cotunnite strontium difluoride by PET-MAD-S 1.6+D3(BJ) (machine-learned potential) => cell volume V 175.0 Å³, number of atoms in the cell 12
tantalum(V) bromide (TaBr5) (C2/m, #12) by rev-vdW-DF2 => volume of the unit cell (24 atoms) 744.5 Å³
AlYZn2 (Fm-3m, #225) by WC => unit cell volume (Z = 4) 283.6 Å³
Ru2GeSn (P4/mmm) by optB86b-vdW => unit-cell volume 60.89 Å³, number of atoms in the cell 4, volume per atom 15.22 Å³
LiNbO3-type GaFeO3 (R3c) by PET-OMat-S (machine-learned potential) (remark: not the ground state) => unit-cell volume (hexagonal axes) 310.6 Å³, number of formula units Z 6, volume per atom 10.35 Å³
SrIrPdGa2 (P4/nmm, #129) by r²SCAN => unit cell volume (10 atoms) 194.9 Å³
LaGaTeO6 (P-31c) by r²SCAN => conventional cell volume 241.0 Å³, number of formula units Z 2
Mn2PtCu (F222, #22) by SevenNet-l3i5 (machine-learned potential) (remark: not the ground state) => volume of the conventional unit cell (16 atoms) 226.7 Å³
MoCu4 (I4/mmm, #139) by PET-MAD-S 1.6 (machine-learned potential) => unit cell volume (10 atoms) 123.5 Å³
RaPb2As2 (R-3m) by r2SCAN+rVV10 => unit cell volume (hexagonal axes) 489.9 Å³, number of atoms in the cell 15, volume per atom 32.66 Å³
La3CeO6 (R-3, #148) by r2SCAN+U => cell volume (hexagonal axes, Z = 6) 1097 Å³
ZrSe (I4_1md, #109) by r²SCAN => unit cell volume 161.1 Å³, number of formula units Z 4
johannsenite (CaMnSi2O6) by r2SCAN+U => cell volume V 463.6 Å³, number of formula units Z 4
MgPtGa (I4mm, #107) by r²SCAN => unit cell volume 94.37 Å³, number of atoms in the cell 6
YZnSiN3 (Cc, #9) by PET-OMat-S (machine-learned potential) => cell volume V (24 atoms) 302.9 Å³
V3SIBr6 (Cm, #8) by r2SCAN+U+rVV10 => unit cell volume 587.4 Å³, number of formula units Z 2, volume per atom 26.70 Å³
Rb2PrTe2I (P-3m1) by r2SCAN+rVV10 => unit cell volume 251.3 Å³, number of atoms in the cell 6, volume per atom 41.89 Å³
Al2SiS (I-42d, #122) by r²SCAN => unit cell volume (16 atoms) 345.2 Å³
TiZr (Pmmn) by PET-MAD-S 1.6 (machine-learned potential) => unit cell volume 82.76 Å³, number of formula units Z 2, volume per atom 20.69 Å³
Sr7Ge3O2 (Cmmm, #65) by r²SCAN => cell volume (Z = 2) 634.8 Å³
SmCr6Pb4 (Amm2) by PBE => volume of the conventional unit cell (22 atoms) 476.1 Å³
CsYHgS3 (Cmcm) by r2SCAN+rVV10 => unit cell volume (Z = 4) 673.7 Å³
Al5P2As2Sb (Imm2, #44) by GFN1-xTB (tight binding) => cell volume 443.0 Å³, number of formula units Z 2
CeThNi4Al2 (P-6m2, #187) by r²SCAN => conventional cell volume (Z = 1) 136.8 Å³